cubic Li2Mg2P3O9N (P2_13), point defect C_{O}, Wyck. 12b, frac. coords. -0.01 0.63 0.1 | r2SCAN with HSE06 band edges | unpaired electron number in the q = +2 state: 0.00 | unpaired electron number in the q = +1 state: 1 | unpaired electron number in the q = 0 state: 2 | unpaired electron number in the q = -1 state: 1 | unpaired electron number in the q = -2 state: 0.00